Simulation summary

Compound; Space group; Functional; Result
Na5Ce3Te8; R-3m; r2SCAN+rVV10; "energy above the hull (EAH) 41 meV/atom; crystal binding energy relative to isolated atoms 3.77 eV/atom; N(EF) 0.70 per eV per atom; γ_bare 26.4 mJ/(mol K²); mass per unit volume 5.00 g/cm^3; E_form (SOC) -1.350 eV/atom"
cesium hexabromouranate(IV) (Cs2UBr6); Fm-3m, no. 225; r2SCAN+U; "CV,m at 50 K 153.9 J/(mol K); CV,m at 100 K 196.2 J/(mol K); CV,m at 200 K 216.0 J/(mol K); CV,m at 298 K 220.5 J/(mol K); CV,m at 600 K 223.2 J/(mol K); CV,m at 1000 K 224.1 J/(mol K)"